Computed values

We ran Boltzmann equation in r²SCAN+rVV10 on AgIn2SbTe2 in I-4m2, #119 and found that its ratio of maximum to minimum directional lattice thermal conductivity at 300 K from the Boltzmann transport equation with the r2SCAN functional is 1.61, its lowest principal lattice thermal conductivity at 300 K from the phonon Boltzmann equation with r2SCAN force constants is 1.55 W/mK, its mean phonon Γ/ω (r2SCAN+vdW, 300 K) is 3.6 % and its isotropic average of the lattice thermal conductivity tensor at 300 K (Boltzmann transport, r2SCAN meta-GGA) is 2.19 W/mK.